First-principles data

r²SCAN+rVV10 gives orthorhombic NaCaMgSbO in Pmmm, orthorhombic a formation energy of -1.6 eV/atom.
r²SCAN predicts that the hexagonal SrPt3Al2(0001) surface in P6/mmm, hexagonal (terminated by half a plane of SrAl2 over 3 Pt) has a tensile surface stress averaged over directions of 1.3 N/m.
r²SCAN gives Mg2NiIr5B2 in P4/mbm a states at the Fermi level per eV per atom of its element (Ni 3d) of 0.80, a states at the Fermi level per eV per atom of its element (Ir 5d) of 0.40 and a states at the Fermi level per eV per atom of its element (B 2p) of 0.16.
HSE gives trigonal GePb8C3 in P3m1, trigonal (biaxially strained by +0.5% in the (0001) plane) a calculated band gap of 0.0 eV.